* ordered Ba0.5Sr0.5Br2 (space group R-3m): r2SCAN+rVV10 average Bader charge of Ba 1.58 e, average Bader charge of Sr 1.63 e, average Bader charge of Br -0.80 e
* La6AgIn3 (space group P21/m): r2SCAN average Bader charge of La 0.93 e, average Bader charge of Ag -1.52 e, average Bader charge of In -1.36 e
* EuGa2Al2 (space group I4/mmm): r2SCAN average Bader charge of Eu 1.26 e, average Bader charge of Ga -1.73 e, average Bader charge of Al 1.10 e
* HfMgSr2S5 (space group Cmc21): r2SCAN average Bader charge of Sr 1.55 e, average Bader charge of Mg 1.68 e, average Bader charge of Hf 2.28 e, average Bader charge of S -1.41 e
* antiperovskite Yb3SnO (space group Pm-3m): r2SCAN average Bader charge of Yb 1.25 e, average Bader charge of Sn -2.24 e, average Bader charge of O -1.51 e
* Ce2Cs5F12 (space group C2/m): r2SCAN+U average Bader charge of Cs 0.92 e, average Bader charge of Ce 2.55 e, average Bader charge of F -0.81 e
* Bi6O5F8 (space group P1): r2SCAN average Bader charge of Bi 2.11 e, average Bader charge of O -1.25 e, average Bader charge of F -0.80 e
* GaPtNiHf (space group F-43m): r2SCAN average Bader charge of Hf 1.76 e, average Bader charge of Ni -0.47 e, average Bader charge of Pt -1.59 e, average Bader charge of Ga 0.30 e
* Hf4MnRu3 (space group Pmmm): r2SCAN average Bader charge of Hf 1.47 e, average Bader charge of Mn -0.95 e, average Bader charge of Ru -1.64 e
* C6H16Cl4N2O4Pd (space group P-1): r2SCAN+rVV10 average Bader charge of N -1.13 e, average Bader charge of H 0.30 e, average Bader charge of Pd 0.67 e, average Bader charge of C 0.67 e, average Bader charge of O -1.24 e, average Bader charge of Cl -0.57 e
* SnCuNi (space group P42/mmc): r2SCAN average Bader charge of Ni -0.34 e, average Bader charge of Cu -0.06 e, average Bader charge of Sn 0.40 e
* La2Y3Pt4 (space group P21/c): r2SCAN average Bader charge of La 1.47 e, average Bader charge of Y 1.65 e, average Bader charge of Pt -1.97 e